DFT results

Within r²SCAN, GaSr6Ge (space group Amm2) is found to have a ρ of 3.29 g/cm3, an energy above the convex hull of competing phases of 55 meV per atom and a Fermi-level density of states of 0.83 per eV per atom.
Within r²SCAN, RhNiBa2N2 (space group Pmmm) is found to have a ρ of 6.58 g/cm3, an energy above the convex hull of competing phases of 32 meV per atom, a cohesive energy of the solid of 4.51 eV atom⁻¹ and a Fermi-level density of states of 0.44 per eV per atom.